Within r²SCAN+SOC, a (100)-oriented surface of PtPdGe in P4/nmm, No. 129 (9.6 Å thick layer) is found to have a theoretical bandgap energy of 0.0 eV.

Within GW (G0W0@r²SCAN), C10H10I2CdN6O2 in P-1, No. 2 is found to have a theoretical bandgap energy of 4.2 eV.

Within HSE06, CaSr2Ba3S6 in C2/m, No. 12 is found to have a theoretical bandgap energy of 3.1 eV.

Within r²SCAN-L, ordered Sn0.375Si0.125Ge0.5 in Amm2, No. 38 is found to have a theoretical bandgap energy of 0.0 eV.